Simulation summary

When fluorite-type vanadium dihydride is calculated with PW91, the density of states N(E) averaged over approximately EF ± 0.2 eV is 0.463 states/eV per atom and the ⟨vF⟩ is 3.489 10⁵ m/s.

When rhombohedral NiCoSi4 (R-3m) is calculated with DFT-LDA, the density of states N(E) averaged over approximately EF ± 0.2 eV is 0.182 states/eV per atom.

When titanium mononitride (TiN) (+1% biaxial strain in the (110) plane) is calculated with DFT (PBEsol), the density of states N(E) averaged over approximately EF ± 0.2 eV is 0.412 states/eV per atom, the ⟨vF⟩ is 7.160 10⁵ m/s, the isotropically averaged Drude plasma energy is 7.817 eV, the ρ0λ averaged over transport directions is 6.023 10⁻¹⁶ Ω m², the strain energy is 3.452 meV atom⁻¹ and the mean in-plane normal stress in the tension-positive convention is 5.976 GPa. Measurements on unstrained TiN (Fm-3m) find a plasma energy of 7 eV.

When tetragonal PbNa (P4/mmm) is calculated with DFT (PBEsol), the density of states N(E) averaged over approximately EF ± 0.2 eV is 0.443 states/eV per atom.

We ran RPBE on tetragonal Al4Ba (I4/mmm) and found that its density of states N(E) averaged over approximately EF ± 0.2 eV is 0.266 states/eV per atom.

When Pt2Ga3 (P-3m1) (+0.75% biaxial strain in the (0001) plane) is calculated with PBE+SOC, the density of states N(E) averaged over approximately EF ± 0.2 eV is 0.219 states/eV per atom.

When zinc-blende SnGe (-1.6% biaxial strain in the (001) plane) is calculated with RPBE, the density of states N(E) averaged over approximately EF ± 0.2 eV is 0.022 states/eV per atom.

We ran DFT (PBEsol) on tetragonal CuRhRuNb (P4mm) and found that its density of states N(E) averaged over approximately EF ± 0.2 eV is 0.420 states/eV per atom, its ⟨vF⟩ is 4.099 10⁵ m/s, its VRH shear modulus G is 89.77 GPa, its Young's modulus (Voigt–Reuss–Hill average) is 240.0 GPa, its C11 is 321.1 GPa and its C12 is 241.5 GPa.